PBEsol run on Hf2Ti2MoIr3 (I-4m2) finished: unit cell volume = 253.9 Å³, number of atoms in the cell = 16